{"formula": "CsCmSe₂", "sg": "R-3m, No. 166", "xc": "r2SCAN+rVV10", "abs(m_s) on Cm (SOC) [μ_B]": 6.60}
{"formula": "Ca₃CePu₂N₆", "sg": "C2/m, No. 12", "xc": "DFT (r2SCAN)", "modulus of the Pu atomic spin moment with SO coupling [μ_B]": 3.49, "net spin moment with SOC [μB per formula unit]": 7.69}
{"formula": "Sc3CoSn", "sg": "P63/mmc", "xc": "DFT (r2SCAN)", "modulus of the Co atomic spin moment with SO coupling [μ_B]": 0.23}
{"formula": "Sr₃TiTaO₇", "sg": "Imm2, No. 44", "xc": "r2SCAN+U", "modulus of the Ti atomic spin moment with SO coupling [μ_B]": 0.45, "net spin moment with SOC [μB per formula unit]": 0.72}
{"formula": "SrFeNpO₅", "sg": "C2/c, No. 15", "xc": "r2SCAN+U", "modulus of the Fe atomic spin moment with SO coupling [μ_B]": 3.30, "modulus of the Np atomic spin moment with SO coupling [μ_B]": 0.98, "net spin moment with SOC [μB per formula unit]": 4.94}
{"formula": "NiMnNp₂S₅", "sg": "Cmc2₁, No. 36", "xc": "DFT (r2SCAN)", "modulus of the Ni atomic spin moment with SO coupling [μ_B]": 0.92, "modulus of the Mn atomic spin moment with SO coupling [μ_B]": 4.23, "modulus of the Np atomic spin moment with SO coupling [μ_B]": 3.39, "net spin moment with SOC [μB per formula unit]": 10.74}
{"formula": "FrGdZnSe3", "sg": "Cmcm", "xc": "r2SCAN+rVV10", "modulus of the Gd atomic spin moment with SO coupling [μ_B]": 6.95}
{"formula": "RaMn2O(PO4)2", "sg": "C2", "xc": "r2SCAN+U", "modulus of the Mn atomic spin moment with SO coupling [μ_B]": 3.29, "net spin moment with SOC [μB per formula unit]": 8.00}
{"formula": "BaCm₂O₄", "sg": "Pnma, No. 62", "xc": "DFT (r2SCAN)", "abs(m_s) on Cm (SOC) [μ_B]": 6.16}
{"formula": "Rb₂OsBrCl₆", "sg": "P-1, No. 2", "xc": "r2SCAN+rVV10", "modulus of the Os atomic spin moment with SO coupling [μ_B]": 1.44}
{"formula": "CoHfF6", "sg": "C2/m", "xc": "r2SCAN+U+rVV10", "modulus of the Co atomic spin moment with SO coupling [μ_B]": 2.63}
{"formula": "K₃SrAm₂O₆", "sg": "C2/m, No. 12", "xc": "DFT (r2SCAN)", "modulus of the Am atomic spin moment with SO coupling [μ_B]": 4.85, "net spin moment with SOC [μB per formula unit]": 10.66}
{"formula": "Mn₂FePt₅", "sg": "Cmmm, No. 65", "xc": "DFT (r2SCAN)", "modulus of the Mn atomic spin moment with SO coupling [μ_B]": 4.01, "modulus of the Fe atomic spin moment with SO coupling [μ_B]": 3.45, "net spin moment with SOC [μB per formula unit]": 4.48}
{"formula": "Sc3Np(BO3)4", "sg": "C2", "xc": "DFT (r2SCAN)", "modulus of the Np atomic spin moment with SO coupling [μ_B]": 3.38, "net spin moment with SOC [μB per formula unit]": 3.88}
{"formula": "BaAmO₃", "sg": "Imma, No. 74", "xc": "DFT (r2SCAN)", "modulus of the Am atomic spin moment with SO coupling [μ_B]": 4.40, "net spin moment with SOC [μB per formula unit]": 4.84}
{"formula": "Fe₄Ta₂O₉", "sg": "Cc, No. 9", "xc": "r2SCAN+U", "modulus of the Fe atomic spin moment with SO coupling [μ_B]": 3.40}